Simulation summary

| Crystal | Symmetry | Theory | Real permittivity ε′ at 633 nm | Absorptive part ε$_2$ of the complex permittivity for 633 nm light |
|---|---|---|---|---|
| PtCu5 | Cm | r2SCAN | -11 | 20 |
| SrIrAl$_6$ intermetallic | P4/mmm, #123 | r2SCAN | -2.9 | 12 |
| HfTiB$_4$ (hafnium titanium boride) | P6/mmm, #191 | r2SCAN | 1.3 | 23 |
| Y$_2$B$_3$C$_2$ | Cmmm, #65 | r2SCAN | 0.51 | 8.0 |
| Ba$_2$Pt$_2$Sn intermetallic | C2/c, #15 | r2SCAN | 0.92 | 16 |
| Ti$_3$BiN (titanium bismuth nitride) | Cmcm, #63 | r2SCAN | 1.2 | 16 |
| Ir$_2$HfAl intermetallic | I4/mmm, #139 | r2SCAN | 14 | 11 |
| Sc$_5$Ir$_4$Zn intermetallic | P4/mmm, #123 | r2SCAN | -8.5 | 14 |
| ScZrCo$_2$ intermetallic | P4/mmm, #123 | r2SCAN | 10 | 16 |
| Ca$_{12}$PtZn$_6$ intermetallic | Im$\bar{3}$, #204 | r2SCAN | -9.3 | 8.0 |
| Hf$_5$AlSn$_2$ intermetallic | I4/mcm, #140 | r2SCAN | 0.94 | 16 |
| RbCd$_2$F$_6$ (rubidium cadmium fluoride) | P$\bar{3}$1m, #162 | r2SCAN | 0.15 | 2.4 |